MACE-MPA-0 (machine-learned potential) predicts that CuGe (space group Immm, no. 71) has a cell volume V of 128.5 Å³ and a number of atoms in the cell of 8. HSE12s gives WRu3Al2 (space group P4/mmm, no. 123) a cell volume V of 81.39 Å³ and a number of formula units Z of 1. hybrid DFT (HSE06) predicts that AlGeP (space group P3m1, no. 156) has a cell volume V (Z = 2) of 128.5 Å³ and a volume per atom of 21.41 Å³. hybrid DFT (HSE06) predicts that ordered Ba2CdAs1.5P0.5 (space group Cm, no. 8) has a cell volume V (20 atoms) of 644.7 Å³ and a volume per atom of 32.24 Å³.